First-principles data

A (100)-oriented surface of FeLaSn<sub>3</sub> (I4mm) (4.7 Å film) was studied in DFT (PBEsol), where its γ<sub>surf</sub> equals 0.92 J/m2.
Within hybrid DFT (HSE06), Ga incorporated on the Si site in a-Hf<sub>2</sub>Si<sub>2</sub>N<sub>2</sub>O<sub>5</sub> (remark: this method missed its lab check in oxides; a learned potential made the glass; only 3 of 6 sites gave a value) is found to have a 1σ site-to-site variation in the vertical trap level above E<sub>V</sub>, charge state change 0 to -1 of 0.37 eV and a 1σ site-to-site variation in the vertical trap level above E<sub>V</sub>, charge state change -3 to -2 of 0.13 eV.
rhombohedral NaNbO<sub>3</sub> (R3c) was studied in DFT (r2SCAN), where its mean phonon frequency ⟨ω⟩ for Na atoms equals 181 cm-1, its mean phonon frequency ⟨ω⟩ for Nb atoms equals 256 cm-1 and its mean phonon frequency ⟨ω⟩ for O atoms equals 416 cm-1.
Within r2SCAN+rVV10 with HSE06 band edges, C2/m HgCdO2(100) on Pnma SrGd2O4(001) (remark: 4f levels left out) is found to have a VBO (HgCdO<sub>2</sub> relative to SrGd<sub>2</sub>O<sub>4</sub>) of -0.0495 eV and a CBO (HgCdO<sub>2</sub> relative to SrGd<sub>2</sub>O<sub>4</sub>) of -3.29 eV.
Br<sub>4</sub>GaSc (C2/m) was studied in r2SCAN + spin-orbit coupling, where its valence-band spin splitting Δ<sub>v</sub> equals 0.00 meV, its valence-band spin-splitting strength α<sub>v</sub> equals 0.00 eV Å, its conduction-band spin splitting equals 0.00 meV and its conduction-band spin-splitting coefficient α equals 0.00 eV Å.
Fm-3m PbS(100) on Fm-3m Rb2Se(111) was studied in r2SCAN+rVV10, where its work of separation equals 0.332 J/m2, its closest atomic contact across the interface equals 3.03 Å and its interface dipole potential equals 1.64 eV.
BiCoLa<sub>2</sub>Mg (P4/mmm) was studied in r2SCAN+rVV10, where its shear modulus equals 35.3 GPa, its modulus of elasticity equals 88.0 GPa, its Poisson ratio (ν) equals 0.24, its density equals 7.11 g/cm³, its hydrostatic bulk modulus equals 57.3 GPa and its universal anisotropy factor A<sub>U</sub> equals 0.12.
C<sub>16</sub>H<sub>12</sub>Cl<sub>2</sub>HgN<sub>4</sub>O<sub>2</sub> (P-1) was studied in DFT (r2SCAN), where its E<sub>g</sub> (r2SCAN, no SOC) equals 2.17 eV.
Fe<sub>5</sub>Zn<sub>4</sub> (I4/mmm) was studied in DFT (r2SCAN), where its J<sub>s</sub> equals 1.34 T and its P(E<sub>F</sub>) equals -42 %.
BiSbTe<sub>3</sub> (Pmn2<sub>1</sub>) was studied in r2SCAN+D3(BJ), where its electron effective mass equals 0.23 m_0.
Br<sub>8</sub>Cs<sub>3</sub>LiMg<sub>2</sub> (P-3m1) was studied in r2SCAN+rVV10, where its electron effective mass equals 0.37 m_0.
Within DFT (r2SCAN), Mo<sub>2</sub>NW (C2/m) is found to have an E<sub>form</sub> of -0.22 eV per atom.